DFT results

DFT-PBEsol run on Pd3S in Cmcm, (001) surface finished: surface energy σ = 1.13 J m-2
DFT-r2SCAN run on G-phase Ta₆Co₁₆Si₇ (100), half a plane of Si termination above Ta finished: surface energy σ = 2.98 J m-2
DFT-r2SCAN run on hexagonal Nd-Mg-Ga compound NdMgGa (0001) in P6̄2m finished: surface energy σ = 1.27 J m-2
DFT-r2SCAN run on Hf2O in Pnnm, (120) surface finished: surface energy σ = 1.93 J m-2
DFT-r2SCAN run on orthorhombic iron cobalt boride (FeCo₂B) in Pnma, (101)-oriented surface finished: surface energy σ = 2.69 J m-2
DFT-r2SCAN run on monoclinic Sc-Ru-Ag compound Sc₈RuAg₂ (010) in C2/m finished: surface energy σ = 1.39 J m-2
BLYP run on cubic Mg-Rh-Ni-In compound MgRhNiIn (110) in F4̄3m, d_slab = 8.8 Å (remark: doubtful: it includes the strain energy of another functional's geometry) finished: surface energy σ = 0.69 J m-2
DFT-HSE06 run on Mg2Ir3Sb in P-3m1, (10-10) surface, 11.5 Å film (remark: doubtful: it includes the strain energy of another functional's geometry) finished: surface energy σ = 1.65 J m-2
DFT-r2SCAN run on hexagonal barium gallate (101̄0) in P6₃ finished: surface energy σ = 1.36 J m-2
DFT-r2SCAN run on YGe2 in Cmcm, (021) surface finished: surface energy σ = 0.89 J m-2
DFT-r2SCAN run on tetragonal lithium copper gallium sulfide (LiCuGa₂S₄) in I4̄2m, (105)-oriented surface finished: surface energy σ = 0.63 J m-2
DFT-PBEsol run on trigonal Sc₂NH (101̄1) in P3m1 finished: surface energy σ = 1.18 J m-2
DFT-PBEsol run on cubic molybdenum manganese iridium silicide (MoMnIrSi) in F4̄3m, (110)-oriented surface, d_slab = 8.4 Å (remark: doubtful) finished: surface energy σ = 2.60 J m-2
r²SCAN+rVV10 run on tetragonal Be₂GeSiP₄ (121) in I4̄ finished: surface energy σ = 1.39 J m-2
DFT-r2SCAN run on Ni2AlSi in Fm-3m, (211) surface, no spin finished: surface energy σ = 1.66 J m-2
DFT-r2SCAN run on Lu3Sb2Se in Immm, (010) surface finished: surface energy σ = 0.60 J m-2
r²SCAN+rVV10 run on trigonal magnesium silver antimonide (Mg₅Ag₅Sb) in P3m1, (011̄4)-oriented surface finished: surface energy σ = 0.94 J m-2
DFT-r2SCAN run on trigonal Zr₃₀In₅CBi₁₈ (101̄2) in P3̄1m finished: surface energy σ = 1.13 J m-2
DFT-r2SCAN run on monoclinic barium magnesium disilicate (010), 2 Ba termination above 2 O finished: surface energy σ = 0.83 J m-2
DFT-r2SCAN run on MnAl3 in Cmcm, (011) surface finished: surface energy σ = 1.11 J m-2
r²SCAN+rVV10 run on TlLaTeSe in F-43m, (311) surface finished: surface energy σ = 0.53 J m-2
DFT-r2SCAN run on cubic tungsten dinitride (100) in Fd3̄m, half a plane of N termination above W finished: surface energy σ = 1.11 J m-2
DFT (LDA) run on trigonal ScPbIO₆ (112̄0) in P312, d_slab = 10.7 Å (remark: doubtful: it includes the strain energy of another functional's geometry) finished: surface energy σ = 1.18 J m-2
DFT-r2SCAN run on Rh8Pd in I4/mmm, (411) surface finished: surface energy σ = 2.39 J m-2
DFT-r2SCAN run on triclinic W₃MoTe₁₂O₄₈ (111) in P1̄ (remark: may be polar) finished: surface energy σ = 1.30 J m-2
PET-OMat-S (machine-learned potential) run on KNaMoO2F4 in P4/nmm, (100) surface, 6.0 Å film finished: surface energy σ = 0.19 J m-2
r²SCAN+rVV10 run on tetragonal ordered Mg₀.₂₅Cd₀.₇₅Se (103) in I4̄2m finished: surface energy σ = 0.69 J m-2
DFT-r2SCAN run on orthorhombic Cu₃AsSe₄ (100) in Pmn2₁ finished: surface energy σ = 0.25 J m-2
DFT-r2SCAN run on triclinic yttrium tungsten nitride (YWN₂) in P1̄, (201̄)-oriented surface (remark: perhaps lowered by a distortion) finished: surface energy σ = 1.16 J m-2
DFT-r2SCAN run on monoclinic Ca₃Si₂As₄ (141) in P2₁/c, 3 Si termination above Si finished: surface energy σ = 0.63 J m-2
optPBE-vdW run on triclinic Ti-Mo compound Ti₅Mo (001) in P1̄, d_slab = 19.8 Å (remark: doubtful: it includes the strain energy of another functional's geometry) finished: surface energy σ = 1.86 J m-2
DFT-r2SCAN run on monoclinic K₃As₂Te₄ (101̄) in C2/c finished: surface energy σ = 0.17 J m-2